| Crystal | Space group | System | Theory | Remark | Result |
|---|---|---|---|---|---|
| orthorhombic TiPoO$_{4}$ | Cmc2$_{1}$ | - | r²SCANh | - | computed bandgap energy 3.92 eV |
| monoclinic ordered Hf$_{0.5}$Zr$_{0.5}$Se$_{0.5}$S$_{2.5}$ | Pm | at T = 600 K | r²SCAN+rVV10 | - | frequency at 50% cumulative lattice thermal conductivity for 100 nm grains 62 cm⁻¹; frequency at 90% cumulative lattice thermal conductivity for 100 nm grains 149 cm⁻¹ |
| PdNi2In | P4/mmm | - | MACE-MPA-0 (machine-learned potential) | - | ΔH$_{f}$ -0.16 eV atom⁻¹ |
| tetragonal Sn$_{2}$Ni$_{9}$Ta | P4/mmm | - | r2SCAN | - | tin 5p occupation number per atom 3.0; mean energy of the filled tin 5p states measured from the Fermi level -4.80 eV |
| orthorhombic MoSrCsF$_{6}$ | Imma | - | r²SCAN+U | - | energy above the hull (EAH) 33 meV/atom; theoretical density 4.23 g/cm3 |
| rhombohedral Ru$_{3}$Ti$_{2}$As$_{2}$ | R3m | at T = 300 K | r2SCAN | - | single-grain lattice thermal conductivity κ$_{l}$ (a axis, 100 nm grain) 8.6 W/(m K); b-axis lattice thermal conductivity of a single 100 nm grain 8.6 W/(m K); phonon thermal conductivity in the c direction inside one 100 nm grain 6.0 W/(m K) |
| rhombohedral VMgO$_{2}$ | R$\bar{3}$m | - | r²SCAN+U | - | net magnetization 0.00 μ_B/atom |
| pyrite-type nickel diarsenide | - | n-type carriers | HSE06+SOC | - | absolute Seebeck coefficient S(T = 300 K) at doping level N = 1e+18 cm⁻³ 32 uV/K; absolute Seebeck coefficient S(T = 300 K) at doping level N = 1e+19 cm⁻³ 32 uV/K; absolute Seebeck coefficient S(T = 300 K) at doping level N = 1e+20 cm⁻³ 32 uV/K; absolute Seebeck coefficient S(T = 300 K) at doping level N = 1e+21 cm⁻³ 8 uV/K |
| cubic Ni$_{27}$MgSi$_{26}$ | Pm$\bar{3}$m | (110) facet, spin-unpolarized | r2SCAN | - | workfunction 4.76 eV |
| Ta(110) on LaScO3(100) (orthorhombic perovskite structure) | - | - | r²SCAN+rVV10 | this method failed a lab check: a work of adhesion's change between two substrates | ideal work of separation (W$_{sep}$) 2.13 J m-2; work of adhesion (capped at twice the metal surface energy) 2.13 J m-2; wetting angle θ 105 ° |
| tetragonal Bi$_{2}$Ca$_{2}$Ba$_{3}$O$_{2}$ | P$\bar{4}$m2 | with the lattice vectors of Sr$_{3}$Ca$_{2}$Bi$_{2}$O$_{2}$ | PBEsol | - | lowest zone-centre optic mode frequency (negative when imaginary) -148.4 cm⁻¹ |
| trigonal ordered Mg$_{0.5}$Zn$_{0.5}$Se | P3m1 | - | r²SCAN shifted to the HSE06 gap | - | computed absorption edge offset above E$_{g}$ 0.05 eV; E$_{onset}$ (direct absorption, α = 10/μm) 3.68 eV; 589 nm absorption coefficient due to k-conserving transitions 0.00 per μm; maximum theoretical PV efficiency for a 0.5-micrometer-thick absorber (direct absorption only) 14.2 % |